Calculated properties

Q: What does r2SCAN+rVV10 give for Na2ZnGe2Se6 (I4/mcm)?
A: The F_vib including zero-point energy at 50 K is 26 meV atom⁻¹, the F_vib including zero-point energy at 100 K is 20 meV atom⁻¹, the F_vib including zero-point energy at 200 K is -4 meV atom⁻¹, the F_vib including zero-point energy at 298 K is -40 meV atom⁻¹, the F_vib including zero-point energy at 600 K is -192 meV atom⁻¹ and the F_vib including zero-point energy at 1000 K is -453 meV atom⁻¹.

Q: What does r2SCAN+rVV10 give for C14H14CoN2O8 (P-1, triclinic)?
A: The F_vib including zero-point energy at 50 K is 197 meV atom⁻¹, the F_vib including zero-point energy at 100 K is 196 meV atom⁻¹, the F_vib including zero-point energy at 200 K is 191 meV atom⁻¹, the F_vib including zero-point energy at 298 K is 182 meV atom⁻¹, the F_vib including zero-point energy at 600 K is 136 meV atom⁻¹ and the F_vib including zero-point energy at 1000 K is 36 meV atom⁻¹.

Task: estimate the r2SCAN+rVV10 result for PdHg2Tl2Cl8 (C2/m, monoclinic).
Answer: F_vib including zero-point energy at 50 K 22 meV atom⁻¹, F_vib including zero-point energy at 100 K 13 meV atom⁻¹, F_vib including zero-point energy at 200 K -17 meV atom⁻¹, F_vib including zero-point energy at 298 K -58 meV atom⁻¹, F_vib including zero-point energy at 600 K -229 meV atom⁻¹ and F_vib including zero-point energy at 1000 K -515 meV atom⁻¹

Q: What does DFT-r2SCAN give for K2PdS2O8 (P-1, triclinic)?
A: The F_vib including zero-point energy at 50 K is 83 meV atom⁻¹, the F_vib including zero-point energy at 100 K is 80 meV atom⁻¹, the F_vib including zero-point energy at 200 K is 68 meV atom⁻¹, the F_vib including zero-point energy at 298 K is 49 meV atom⁻¹, the F_vib including zero-point energy at 600 K is -43 meV atom⁻¹ and the F_vib including zero-point energy at 1000 K is -216 meV atom⁻¹.

Task: estimate the r2SCAN+rVV10 result for ZrZn6Ba6S14 (I4/mcm, tetragonal).
Answer: F_vib including zero-point energy at 50 K 32 meV atom⁻¹, F_vib including zero-point energy at 100 K 27 meV atom⁻¹, F_vib including zero-point energy at 200 K 7 meV atom⁻¹, F_vib including zero-point energy at 298 K -24 meV atom⁻¹, F_vib including zero-point energy at 600 K -161 meV atom⁻¹ and F_vib including zero-point energy at 1000 K -402 meV atom⁻¹

Task: estimate the DFT-r2SCAN result for spinel Sc2MnS4.
Answer: F_vib including zero-point energy at 50 K 41 meV atom⁻¹, F_vib including zero-point energy at 100 K 38 meV atom⁻¹, F_vib including zero-point energy at 200 K 25 meV atom⁻¹, F_vib including zero-point energy at 298 K 1 meV atom⁻¹, F_vib including zero-point energy at 600 K -112 meV atom⁻¹ and F_vib including zero-point energy at 1000 K -321 meV atom⁻¹

Q: What does r2SCAN+rVV10 give for ZrCu2Ba2Se5 (C2/m, monoclinic)?
A: The F_vib including zero-point energy at 50 K is 22 meV atom⁻¹, the F_vib including zero-point energy at 100 K is 16 meV atom⁻¹, the F_vib including zero-point energy at 200 K is -9 meV atom⁻¹, the F_vib including zero-point energy at 298 K is -46 meV atom⁻¹, the F_vib including zero-point energy at 600 K is -202 meV atom⁻¹ and the F_vib including zero-point energy at 1000 K is -470 meV atom⁻¹.

Q: What does r2SCAN+U give for CoMnSc2O6 (P21/c)?
A: The F_vib including zero-point energy at 50 K is 69 meV atom⁻¹, the F_vib including zero-point energy at 100 K is 69 meV atom⁻¹, the F_vib including zero-point energy at 200 K is 62 meV atom⁻¹, the F_vib including zero-point energy at 298 K is 48 meV atom⁻¹, the F_vib including zero-point energy at 600 K is -30 meV atom⁻¹ and the F_vib including zero-point energy at 1000 K is -188 meV atom⁻¹.

Task: estimate the DFT-r2SCAN result for GaCuSr2O3S (P4/nmm, tetragonal).
Answer: F_vib including zero-point energy at 50 K 46 meV atom⁻¹, F_vib including zero-point energy at 100 K 44 meV atom⁻¹, F_vib including zero-point energy at 200 K 30 meV atom⁻¹, F_vib including zero-point energy at 298 K 6 meV atom⁻¹, F_vib including zero-point energy at 600 K -106 meV atom⁻¹ and F_vib including zero-point energy at 1000 K -312 meV atom⁻¹

Q: What does r2SCAN+rVV10 give for MoWTeSeS2 (P3m1, trigonal)?
A: The F_vib including zero-point energy at 50 K is 42 meV atom⁻¹, the F_vib including zero-point energy at 100 K is 39 meV atom⁻¹, the F_vib including zero-point energy at 200 K is 25 meV atom⁻¹, the F_vib including zero-point energy at 298 K is 1 meV atom⁻¹, the F_vib including zero-point energy at 600 K is -113 meV atom⁻¹ and the F_vib including zero-point energy at 1000 K is -323 meV atom⁻¹.

Task: estimate the r2SCAN+rVV10 result for PdCs2H4 (P4_2/mnm, tetragonal).
Answer: F_vib including zero-point energy at 50 K 110 meV atom⁻¹, F_vib including zero-point energy at 100 K 105 meV atom⁻¹, F_vib including zero-point energy at 200 K 86 meV atom⁻¹, F_vib including zero-point energy at 298 K 61 meV atom⁻¹, F_vib including zero-point energy at 600 K -44 meV atom⁻¹ and F_vib including zero-point energy at 1000 K -230 meV atom⁻¹

Task: estimate the r2SCAN+rVV10 result for MgHgSe2 (Pmn21).
Answer: F_vib including zero-point energy at 50 K 25 meV atom⁻¹, F_vib including zero-point energy at 100 K 17 meV atom⁻¹, F_vib including zero-point energy at 200 K -10 meV atom⁻¹, F_vib including zero-point energy at 298 K -49 meV atom⁻¹, F_vib including zero-point energy at 600 K -210 meV atom⁻¹ and F_vib including zero-point energy at 1000 K -484 meV atom⁻¹

Task: estimate the DFT-r2SCAN result for LaCuO3 (R-3c).
Answer: F_vib including zero-point energy at 50 K 56 meV atom⁻¹, F_vib including zero-point energy at 100 K 54 meV atom⁻¹, F_vib including zero-point energy at 200 K 44 meV atom⁻¹, F_vib including zero-point energy at 298 K 25 meV atom⁻¹, F_vib including zero-point energy at 600 K -71 meV atom⁻¹ and F_vib including zero-point energy at 1000 K -255 meV atom⁻¹

Q: What does DFT-r2SCAN give for BaCaP4O12 (P21/c)?
A: The F_vib including zero-point energy at 50 K is 94 meV atom⁻¹, the F_vib including zero-point energy at 100 K is 92 meV atom⁻¹, the F_vib including zero-point energy at 200 K is 83 meV atom⁻¹, the F_vib including zero-point energy at 298 K is 68 meV atom⁻¹, the F_vib including zero-point energy at 600 K is -9 meV atom⁻¹ and the F_vib including zero-point energy at 1000 K is -162 meV atom⁻¹.

Task: estimate the DFT-r2SCAN result for Rh2CaB2 (Fddd, orthorhombic).
Answer: F_vib including zero-point energy at 50 K 58 meV atom⁻¹, F_vib including zero-point energy at 100 K 56 meV atom⁻¹, F_vib including zero-point energy at 200 K 45 meV atom⁻¹, F_vib including zero-point energy at 298 K 26 meV atom⁻¹, F_vib including zero-point energy at 600 K -71 meV atom⁻¹ and F_vib including zero-point energy at 1000 K -256 meV atom⁻¹

Q: What does DFT-r2SCAN give for Zn2GeSiN4 (P2_1, monoclinic)?
A: The F_vib including zero-point energy at 50 K is 85 meV atom⁻¹, the F_vib including zero-point energy at 100 K is 84 meV atom⁻¹, the F_vib including zero-point energy at 200 K is 78 meV atom⁻¹, the F_vib including zero-point energy at 298 K is 65 meV atom⁻¹, the F_vib including zero-point energy at 600 K is -6 meV atom⁻¹ and the F_vib including zero-point energy at 1000 K is -152 meV atom⁻¹.

Q: What does r2SCAN+rVV10 give for AgBa2P (R-3m, rhombohedral)?
A: The F_vib including zero-point energy at 50 K is 16 meV atom⁻¹, the F_vib including zero-point energy at 100 K is 7 meV atom⁻¹, the F_vib including zero-point energy at 200 K is -26 meV atom⁻¹, the F_vib including zero-point energy at 298 K is -71 meV atom⁻¹, the F_vib including zero-point energy at 600 K is -253 meV atom⁻¹ and the F_vib including zero-point energy at 1000 K is -555 meV atom⁻¹.